* Au(H<sub>5</sub>O<sub>2</sub>)(NO<sub>3</sub>)<sub>4</sub>·H<sub>2</sub>O in C2/c: r2SCAN + spin-orbit coupling VB spin splitting 0.00 meV, valence-band spin-splitting coefficient α 0.00 eV Å, conduction-band spin splitting Δ<sub>c</sub> 0.00 meV, SOC-induced spin-splitting parameter α (conduction band) 0.00 eV Å
* Sc<sub>3</sub>BiSbTe in P2/c, 2 + 2 superlattice: r2SCAN+SOC electronic density of states near the Fermi level (within about 0.4 eV) 0.446 states/eV per atom
* KAuSe in Cmcm: r2SCAN+rVV10 ∂E<sub>g</sub>/∂p -0.8 meV/GPa, theoretical ∂E<sub>g</sub>/∂(ln V) 0.01 eV, theoretical slope of the minimum direct gap vs. ln(V/V<sub>0</sub>) -0.94 eV, inverse volume compressibility 19.1 GPa
* In<sub>2</sub>Bi in Immm: r2SCAN+rVV10 mean Bader effective charge Q<sub>B</sub> of In 0.11 e, mean Bader effective charge Q<sub>B</sub> of Bi -0.22 e
* In<sub>3</sub>Te<sub>4</sub> in R-3m, In-site Au (AuIn) (site 2 of 2), 1 in 12: HSE06+D3(BJ) (remark: doubtful) electronic density of states near the Fermi level (within about 0.4 eV) 0.257 states/eV per atom
* perovskite FeTiO3 in Pnma: r2SCAN+U shifted to the HSE06 gap n(0) 2.45, electronic contribution to the dielectric constant 5.99, real part of the complex refractive index at 589 nm 2.73, long-wavelength birefringence 0.057, Δn at 589 nm 0.079, E<sub>onset</sub> (direct absorption, α = 1/μm) 2.09 eV; vs experiment: FeTiO3 (ilmenite, R-3): refractive index 2.7 (at 589 nm, in the basal plane)
* Th3Pd4 in R-3: r2SCAN theoretical band gap including spin-orbit coupling 0.00 eV
* CsCdBr3 in P63/mmc, O on Br's site: r2SCAN+rVV10 with HSE06 band edges (0/+1) charge transition level above the VBM 1.46 eV, (0/+1) charge transition level below the CBM 2.66 eV, (-1/0) charge transition level above the VBM 1.92 eV, (-1/0) charge transition level below the CBM 2.20 eV